Simulation summary

ZrCo₅ (space group F-43m); r2SCAN; density: 8.45 g/cm³; E_coh: 4.99 eV/atom; DOS at the Fermi level: 1.00 per eV per atom
KIBr2Cl2 (space group Fmmm); r²SCAN+rVV10; density: 3.28 g/cm³; decomposition energy ΔE_d (compound minus competing phases): 8 meV per atom; E_coh: 2.20 eV/atom
zinc-blende cadmium telluride (space group F-43m), ε_biax = -0.5% in the (110) plane; HSE06; calculated E_g (direct): 1.325 eV [expt.: unstrained CdTe (β, F-43m): band gap 1.44 eV (300 K)]
Rb₂AgVS₄ (space group Fddd); r²SCAN+rVV10; net spin moment: 0.00 μB per atom